Computed values

Compound, Space group, Theory, Remark, Result
OTi2Zr, Cmmm, BLYP, -, conventional cell volume (Z = 2) 123.7 Å³
CaAuSi3, I4mm, DFT-HSE06, -, conventional cell volume 184.9 Å³; number of atoms in the cell 10
Zr2Si, I4/mcm, DFT-HSE06, -, conventional cell volume 231.2 Å³; number of formula units Z 4; volume per atom 19.27 Å³
Au2Hg2MgY, P-3m1, PET-OMAD-S (machine-learned potential), -, conventional cell volume 123.7 Å³; number of formula units Z 1
GePtZr, F-43m, DFT-HSE06, -, conventional cell volume 233.0 Å³; number of atoms in the cell 12; volume per atom 19.42 Å³
F6LiRbZr, P312, DFT-HSE06, -, conventional cell volume 158.1 Å³; number of atoms in the cell 9
PbGeS2, P21/m, rev-vdW-DF2, -, conventional cell volume 189.9 Å³; number of formula units Z 2
alpha-NiO6PbSe2, -, r2SCAN+U, -, conventional cell volume (Z = 4) 550.8 Å³; volume per atom 13.77 Å³
Rb2SnF6, Fm-3m, r2SCAN+U, -, conventional cell volume (Z = 4) 664.9 Å³; volume per atom 18.47 Å³
Au3PdSr4, Pmm2, DFT-r2SCAN, -, conventional cell volume 232.2 Å³; number of atoms in the cell 8
Ga5InP6, Cm, DFT-r2SCAN, -, conventional cell volume 507.1 Å³; number of formula units Z 2
C3Si2Ti, Imm2, PET-OMat-S+D3(BJ) (machine-learned potential), -, conventional cell volume 134.3 Å³; number of formula units Z 2; volume per atom 11.20 Å³
GaTiIrO5, Cc, r2SCAN+U, -, conventional cell volume (32 atoms) 336.6 Å³
senarmontite (antimony trioxide), -, MACE-MPA-0+D3(BJ) (machine-learned potential), -, conventional cell volume 1406 Å³; number of atoms in the cell 80
Ca2K2OTe2, I4/mmm, r2SCAN+rVV10, -, conventional cell volume 398.9 Å³; number of formula units Z 2
Ti2Rh2Au, P4/mbm, DFT-r2SCAN, -, conventional cell volume 155.5 Å³; number of formula units Z 2
yttrium oxytelluride (Y2O2Te), I4/mmm, DFT-r2SCAN, -, conventional cell volume (Z = 2) 191.9 Å³
InGeTe2, R-3m, optB88-vdW, -, "conventional cell volume (hexagonal axes, Z = 3) 352.1 Å³; volume per atom 29.34 Å³"
platinum(II) sulfide (PtS), P42/mmc, DFT-PBEsol, -, conventional cell volume 73.22 Å³; number of atoms in the cell 4
C4Hf2NbTa, C2/m, DFT-r2SCAN, -, conventional cell volume 188.0 Å³; number of formula units Z 2; volume per atom 11.75 Å³
alpha-PbO2-type germanium dioxide, Pbcn, TM, -, conventional cell volume (Z = 4) 111.2 Å³
Pb2SeTe, Pmm2, DFT (LDA), -, conventional cell volume 119.9 Å³; number of formula units Z 1
half-Heusler LiMgP, F-43m, DFT-r2SCAN, -, conventional cell volume 216.2 Å³; number of atoms in the cell 12
C5Si, P3m1, DFT-r2SCAN, -, conventional cell volume 43.49 Å³; number of atoms in the cell 6
Nb6AsP5, C2, DFT-PBE, -, conventional cell volume (24 atoms) 390.0 Å³
BaAl2ZrO6, P21/m, MACE-MPA-0 (machine-learned potential), -, conventional cell volume 294.3 Å³; number of atoms in the cell 20; volume per atom 14.72 Å³
C2N6NbTa2W5, I4mm, PET-OMAD-S (machine-learned potential), doubtful: it relaxed to a cell whose proportions differ from the given one's by over 8%, conventional cell volume 337.5 Å³; number of atoms in the cell 32
CuInSb, I4mm, r2SCAN+D3(BJ), -, conventional cell volume 125.5 Å³; number of atoms in the cell 6
Ge2LaMgRh, I-4m2, DFT (LDA), -, conventional cell volume (Z = 2) 187.7 Å³
CsFO5TcW, Imma, r2SCAN+U, -, conventional cell volume (36 atoms) 554.8 Å³; volume per atom 15.41 Å³
CoRh7, I4/mmm, DFT-r2SCAN, -, conventional cell volume 215.7 Å³; number of atoms in the cell 16
Hg3WO5, P3, DFT-r2SCAN, -, conventional cell volume (9 atoms) 152.8 Å³